DFT-r2SCAN predicts that the (101) surface of Y2SiSe in I41/amd (ending in YSe over YSi) has a mean in-plane tensile surface stress of 0.6 N/m.
DFT-r2SCAN gives the (110) facet of GdAl in #63 (a half layer of Gd termination above a half layer of Gd and Al) a mean in-plane tensile surface stress of 1.0 N/m.